Computed values

According to DFT-HSE06, orthorhombic Ta2Al3Sn (Fmmm) has a formation energy of -0.03 eV/atom.